Calculated properties

With r2SCAN+rVV10, we obtain for the C6H6CdN10O2S (101) surface (space group P-1, triclinic) (terminated by NS over N) a bulk CBM minus lowest unoccupied surface-state energy of 0.86 eV and an azimuthally averaged tensile surface stress of 0.2 N/m.